First-principles data

Cd3BeSe4 in P-43m, #215, lithium substituting for beryllium, in the growth that favours it most / r²SCAN+rVV10 with HSE06 band edges (remark: further charges may be stable) / charge-state +1 formation energy (EF at the VB maximum): 1.18 eV / charge-state -1 formation energy (EF at the VB maximum): 1.08 eV
WZ aluminum arsenide, nitrogen substituting for arsenic, in the growth that favours it most / r²SCAN with HSE06 band edges / charge-state 0 formation energy (EF at the VB maximum): 2.10 eV / charge-state -1 formation energy (EF at the VB maximum): 4.44 eV / charge-state -2 formation energy (EF at the VB maximum): 6.98 eV
ZnIn2Te3Se in P1, interstitial H, in the growth that favours it most / r²SCAN+rVV10 with HSE06 band edges / charge-state +1 formation energy (EF at the VB maximum): 0.73 eV / charge-state -1 formation energy (EF at the VB maximum): 3.01 eV
CdZnTe2 in P3m1, Te on Zn's site, in the growth that favours it most / r²SCAN+rVV10 with HSE06 band edges (remark: further charges may be stable) / charge-state +2 formation energy (EF at the VB maximum): 1.16 eV / charge-state +1 formation energy (EF at the VB maximum): 1.09 eV / charge-state 0 formation energy (EF at the VB maximum): 1.30 eV / charge-state -1 formation energy (EF at the VB maximum): 2.49 eV / charge-state -2 formation energy (EF at the VB maximum): 3.57 eV
In2AlSb3 in I-4m2, #119, aluminum vacancy, in the growth that favours it most / r²SCAN+rVV10 with HSE06 band edges (remark: further charges may be stable) / charge-state +1 formation energy (EF at the VB maximum): 1.82 eV / charge-state 0 formation energy (EF at the VB maximum): 2.25 eV / charge-state -1 formation energy (EF at the VB maximum): 2.48 eV / charge-state -2 formation energy (EF at the VB maximum): 2.76 eV / charge-state -3 formation energy (EF at the VB maximum): 3.34 eV
Sr3GaN3 in P63/m, #176, antisite nitrogen on the gallium sublattice, in the growth that favours it most / r²SCAN with HSE06 band edges / charge-state +2 formation energy (EF at the VB maximum): 0.63 eV / charge-state +1 formation energy (EF at the VB maximum): 1.96 eV / charge-state 0 formation energy (EF at the VB maximum): 3.07 eV / charge-state -1 formation energy (EF at the VB maximum): 4.98 eV
tin sesquioxide in R-3, #148, fluorine substituting for oxygen, in the growth that favours it most / r²SCAN+rVV10 with HSE06 band edges (remark: further charges may be stable) / charge-state +1 formation energy (EF at the VB maximum): -0.57 eV / charge-state 0 formation energy (EF at the VB maximum): 1.66 eV / charge-state -1 formation energy (EF at the VB maximum): 2.94 eV
LiZn(CO3)(OH) in Pmn21, #31, oxygen vacancy, site 2a at 0 0.53 0.94, in the growth that favours it most / r²SCAN with HSE06 band edges (remark: further charges may be stable) / charge-state +2 formation energy (EF at the VB maximum): -1.67 eV / charge-state +1 formation energy (EF at the VB maximum): 0.96 eV / charge-state 0 formation energy (EF at the VB maximum): 1.96 eV
SrSnO3 in Imma, Co on Sn's site, in the growth that favours it most / r²SCAN with HSE06 band edges (remark: further charges may be stable; The perfect crystal gains by a distortion that a defect or a carrier set off in another calculation, so it is probably unstable at 0 K, and these numbers are for the undistorted form) / charge-state +3 formation energy (EF at the VB maximum): -0.22 eV / charge-state +2 formation energy (EF at the VB maximum): -0.28 eV / charge-state +1 formation energy (EF at the VB maximum): 0.31 eV / charge-state 0 formation energy (EF at the VB maximum): 1.49 eV / charge-state -1 formation energy (EF at the VB maximum): 3.22 eV / charge-state -2 formation energy (EF at the VB maximum): 6.21 eV
Zn4P6ON12 in I-43m, #217, antisite nitrogen on the zinc sublattice, in equilibrium with the phases into which the crystal would decompose / r²SCAN with HSE06 band edges / charge-state -3 formation energy (EF at the VB maximum): 17.42 eV
Ba3P6O6N8 in P-3, #147, carbon substituting for nitrogen, site 2d at 1/3 2/3 0.57, in equilibrium with the phases into which the crystal would decompose / r²SCAN with HSE06 band edges (remark: further charges may be stable) / charge-state 0 formation energy (EF at the VB maximum): 1.92 eV / charge-state -1 formation energy (EF at the VB maximum): 3.34 eV
beta-SbO2 in C2/c, N on O's site, site 8f at 0.09 0.09 0.97, in the growth that favours it most / r²SCAN with HSE06 band edges / charge-state +1 formation energy (EF at the VB maximum): 3.13 eV / charge-state 0 formation energy (EF at the VB maximum): 3.44 eV / charge-state -1 formation energy (EF at the VB maximum): 4.65 eV